Simulation summary

r2SCAN gives GaZnZr₄N₂ [P6̄m2] an intraband plasma frequency of 2.86 eV, a root mean square (RMS) electron velocity on the Fermi surface of 3.74 ×10⁵ m/s, a figure of merit ρ0λ of 23.9 ×10⁻¹⁶ Ω m², a minimum unscreened plasma frequency of 2.42 eV, a ħω_p (max) of 3.05 eV and a ρ0λ along the best axis of 21.9 ×10⁻¹⁶ Ω m². SG4 predicts that AlB₃N₄ [P4̄m2] ((001) in-plane biaxial strain of +3.6%, no out-of-plane cell relaxation) has a strain energy of 39.59 meV per atom and a mean biaxial stress (tension positive) of 24.31 GPa.